Calculated properties

Compound  Space group  Theory  Result
strontium iridium palladium germanide Sr₂Ir₃PdGe₄  P-4m2  r²SCAN  interband ε2 (3 eV) 7.0; interband ε2 (5 eV) 5.7
L10 PtZn  P4/mmm  r²SCAN  interband ε2 (0.5 eV) 7.4; interband ε2 (0.75 eV) 8.9; interband ε2 (1 eV) 11; interband ε2 (1.25 eV) 13; interband ε2 (1.5 eV) 14; interband ε2 (2 eV) 14
Ag2Ga5  C2/m  r²SCAN  interband ε2 (0.5 eV) 115; interband ε2 (0.75 eV) 75; interband ε2 (1 eV) 57; interband ε2 (1.25 eV) 51; interband ε2 (1.5 eV) 42; interband ε2 (2 eV) 26
V₆Mo₅Ru intermetallic  Immm  r²SCAN  interband ε2 (3 eV) 26; interband ε2 (5 eV) 13
barium zinc iron oxide Ba₃ZnFe₂O₉  P-3m1  r²SCAN+U  interband ε2 (3 eV) 9.3; interband ε2 (5 eV) 2.0
lanthanum nickel oxide LaNiO₃  I4/mcm  r²SCAN+U  interband ε2 (0.5 eV) 4.2; interband ε2 (0.75 eV) 5.0; interband ε2 (1 eV) 7.2; interband ε2 (1.25 eV) 7.4; interband ε2 (1.5 eV) 5.3; interband ε2 (2 eV) 3.3
Sc6P2S  P21/c  r²SCAN  interband ε2 (3 eV) 9.3; interband ε2 (5 eV) 7.7